When CsV4Se8O24Cl (I4) is calculated with r2SCAN with spin–orbit coupling, the net spin magnetization is 0.08 T.

When bismuth chromium fluoride (BiCrF6) (R-3) is calculated with LDA+U, the largest on-site spin moment is 2.811 μB.

When Ag2SiSe3 (Cmc21) is calculated with DD-r2SCANH with spin-orbit coupling, the lowest direct band-to-band transition energy minus band gap in DD-r2SCANH is 0.30 eV.

When RhSbS (P213) is calculated with r²SCAN, the elastic tensor component C11 is 269 GPa, the elastic tensor component C12 is 61.8 GPa and the elastic tensor component C44 is 68.7 GPa.

When yttrium silver selenide (YAgSe2) (C2/m) ((100) in-plane biaxial strain of +1.5%) is calculated with TPSSh, the calculated energy band gap is 2.5 eV.

We ran HSE on Pd replacing Al in a-Al40O60 (at.%) (arithmetic mean over sites) (remark: this method failed its lab check; a learned potential made the glass) and found that its (1+/0) donor level above the valence band is 1.16 eV, its (1+/0) donor level below the conduction band is 4.30 eV, its (0/1-) acceptor level above the valence band is 2.16 eV, its (0/1-) acceptor level below the conduction band is 3.30 eV, its (1-/2-) double acceptor level above the valence band is 3.65 eV and its (1-/2-) double acceptor level below the conduction band is 1.81 eV.

We ran r2SCANh on potassium copper antimonide (K2CuSb) (Cmcm) and found that its calculated smallest direct gap is 2.01 eV, its calculated band gap with SOC is 1.82 eV, its theoretical density is 3.36 g cm⁻³ and its decomposition energy ΔE_d (compound minus competing phases) is -6 meV atom⁻¹.

When K2NiF4-type K2FeF4 is calculated with HSE, the calculated smallest direct gap is 3.60 eV.

When the (010) surface of zirconium titanium nitride (ZrTi3N2) (Amm2) (film thickness 13.9 Å) is calculated with HSE, the calculated energy band gap is 0.0 eV.

When La3GaN (Imma) is calculated with r2SCAN+rVV10, the ⟨q_Bader⟩(La) is 1.25 e, the ⟨q_Bader⟩(Ga) is -1.89 e and the ⟨q_Bader⟩(N) is -1.85 e.

We ran rMS-RPBEl on the Zr-Ir-Ru compound Zr2IrRu3 (R-3m) (remark: doubtful: the average over energy may be far from the value at the Fermi level itself, and can even change the other way) and found that its DOS within ~0.2 eV of E_F is 1.096 states/eV per atom.

We ran r²SCAN on the Ru-Ag-Zn compound Ru2AgZn9 (P4/mmm) and found that its formation energy from the elements is -0.1 eV per atom.

When calcium aluminum sulfide (CaAl4S7) (Pmn21) is calculated with r²SCAN, the c-axis hole effective mass is 1.6 m₀, the a-axis hole effective mass is 4.7 m₀ and the hole effective mass along the b axis is 5.0 m₀.

We ran r2SCAN+rVV10 on Rb2CaCl4 (I4/mmm) and found that its calculated energy band gap is 5.5 eV.

When a neutral C interstitial in Sr3Pt4Zn4 (I-42m) (33-atom cell, from the pure elements) is calculated with r²SCAN (remark: doubtful), the E_f is 2.0 eV.

When the Sr-Pt-Ag compound Sr4Pt3Ag (Pmm2) is calculated with r²SCAN, the bulk resistivity times mean free path along the axis where the product is largest is 44.5 ×10⁻¹⁶ Ω m².